First-principles data

| Compound | Space group | Theory | Result |
|---|---|---|---|
| Zn(NH3)2Cl | C2/c | r²SCAN+rVV10 | ε2^inter(0.5 eV) 0.01; ε2^inter(0.75 eV) 0.00; ε2^inter(1 eV) 0.00; ε2^inter(1.25 eV) 0.00; ε2^inter(1.5 eV) 0.01; ε2^inter(2 eV) 0.15 |
| BiIn2Se | No. 141 | r²SCAN+rVV10 | ε2^inter(0.5 eV) 32; ε2^inter(0.75 eV) 13; ε2^inter(1 eV) 23; ε2^inter(1.25 eV) 21; ε2^inter(1.5 eV) 22; ε2^inter(2 eV) 24 |
| GaPdRhSc | No. 119 | r²SCAN | ε2^inter(0.5 eV) 26; ε2^inter(0.75 eV) 21; ε2^inter(1 eV) 20; ε2^inter(1.25 eV) 24; ε2^inter(1.5 eV) 21; ε2^inter(2 eV) 17 |
| AlRu3Si2 | No. 123 | r²SCAN | ε2^inter(0.5 eV) 15; ε2^inter(0.75 eV) 4.3; ε2^inter(1 eV) 2.0; ε2^inter(1.25 eV) 1.3; ε2^inter(1.5 eV) 1.6; ε2^inter(2 eV) 5.5 |
| cubic CuO4Rh2 | - | r²SCAN+U | ε2^inter(3 eV) 7.4; ε2^inter(5 eV) 2.9 |
| Ga2LaRh2Sc | No. 164 | r²SCAN | ε2^inter(3 eV) 12; ε2^inter(5 eV) 7.5 |
| AuIn7 | No. 225 | r²SCAN | ε2^inter(3 eV) 4.6; ε2^inter(5 eV) 1.6 |
| Cu3Pt2Sr | No. 191 | r²SCAN | ε2^inter(0.5 eV) 21; ε2^inter(0.75 eV) 53; ε2^inter(1 eV) 28; ε2^inter(1.25 eV) 19; ε2^inter(1.5 eV) 17; ε2^inter(2 eV) 13 |